Within r2SCAN meta-GGA, Ru2Ga3 (I4/mmm, No. 139) (+1.5% uniaxial strain along [100]) (remark: without LO-TO splitting) is found to have a highest Γ-point phonon frequency of 241 1/cm. Within r2SCAN meta-GGA, Na2PdH6 (Fm-3m) (+1% uniaxial strain along [001]) (remark: without LO-TO splitting) is found to have a highest Γ-point phonon frequency of 2004 1/cm. Within DFT (PBEsol), HfSi3C4 (P-4m2, No. 115) (on the lattice of TiSi3C4) (remark: without LO-TO splitting) is found to have a highest Γ-point phonon frequency of 892 1/cm. Within r2SCAN meta-GGA, NbZrCN (R3m, No. 160) (remark: without LO-TO splitting) is found to have a highest Γ-point phonon frequency of 620 1/cm. Within PET-OMat-S (machine-learned potential), Cu2ZrTe3 (Imm2, No. 44) (remark: without LO-TO splitting) is found to have a highest Γ-point phonon frequency of 219 1/cm. Within rVV10, HfSn3S3Se5 (P3m1, No. 156) (+1.5% uniaxial strain along [11-20], other dimensions held) (remark: without LO-TO splitting) is found to have a highest Γ-point phonon frequency of 292 1/cm. Within DFT (PBEsol), Ca3MgF8 (Immm) (remark: without LO-TO splitting) is found to have a highest Γ-point phonon frequency of 461 1/cm. ordered Sc0.4In0.2Al0.4N (C2/m, No. 12) was studied in DFT (PBEsol) (remark: without LO-TO splitting), where its highest Γ-point phonon frequency equals 698 1/cm. ErAgP2Se6 (P-31c) was studied in r2SCAN+rVV10 (remark: without LO-TO splitting), where its highest Γ-point phonon frequency equals 473 1/cm. Within r2SCAN meta-GGA, ZrAl4C4 (P-3m1) (remark: without LO-TO splitting) is found to have a highest Γ-point phonon frequency of 869 1/cm. Within r2SCAN+rVV10, AgBSe2 (C2/m, No. 12) (remark: without LO-TO splitting) is found to have a highest Γ-point phonon frequency of 858 1/cm. Sc3In2YN6 (P2/m, No. 10) was studied in DFT (PBEsol) (remark: without LO-TO splitting), where its highest Γ-point phonon frequency equals 632 1/cm.